Computed values

Q: What does r2SCAN+rVV10 with HSE06 band edges give for P63/mmc NbSe2(0001) on P42/nmc ZrO2(001) (remark: this method failed a lab check: a barrier's change between two metals on one substrate)?
A: The n-SBH is 2.72 eV and the p-SBH is 2.97 eV.

Task: estimate the r2SCAN with HSE06 band edges result for the holmium/indium arsenide (001) metal-semiconductor junction (remark: this method failed a lab check: a barrier's change between two contacts on one III–V crystal; this method failed a lab check: a barrier's change between two nitrides or other such compounds on Si or Ge; 4f levels left out).
Answer: n-SBH -0.416 eV and p-SBH 0.665 eV

Task: estimate the r2SCAN with HSE06 band edges result for NbRh3 on InP(110) (remark: this method failed its lab check).
Answer: n-SBH 0.52 eV and p-SBH 0.81 eV

Q: What does r2SCAN with hybrid band edges give for Zn$_{x}$Ba$_{1-x}$O (x = 0.6)/gallium nitride (remark: a learned potential made the glass; this method failed a lab check: barrier for electrons)?
A: The conduction band discontinuity (insulator minus the semiconductor) is 0.553 eV.

Task: estimate the r2SCAN+rVV10 with HSE06 band edges result for a palladium ditelluride contact to single-layer molybdenum disulfide (remark: this method failed a lab check: a barrier's change between two contacts, against spectra).
Answer: n-SBH 0.659 eV and p-SBH 1.419 eV

Q: What does r2SCAN with HSE06 band edges give for the beryllium/InAlAs$_{2}$(110) metal-semiconductor junction (remark: this method failed a lab check: a barrier's change between two contacts on one III–V crystal; this method failed a lab check: a barrier's change between two nitrides or other such compounds on Si or Ge)?
A: The n-SBH is 0.248 eV and the p-SBH is 1.11 eV.

Task: estimate the r2SCAN+rVV10 with HSE06 band edges result for a nickel monoaluminide (110) contact to single-layer zirconium diselenide (remark: this method failed a lab check: a barrier's change between two contacts, against spectra).
Answer: n-SBH 0.267 eV and p-SBH 0.776 eV

Q: What does r2SCAN with HSE06 band edges give for the LaGa$_{2}$/cadmium sulfide (0001) metal-semiconductor junction (remark: this method failed its lab check)?
A: The n-SBH is -0.81 eV and the p-SBH is 2.98 eV.